Computed values

optB88-vdW predicts that monoclinic Ga₂Mn₂Y₂C (space group C2/m) (remark: doubtful: the result may owe much to the strain of another method's geometry; other calculations of this phase find no net moment) has a magnetic moment of 3.49 μB/formula unit. HSE06 predicts that LaAgTi2O6 (space group P4/mmm) has a total magnetic moment of 0.00 μB/formula unit.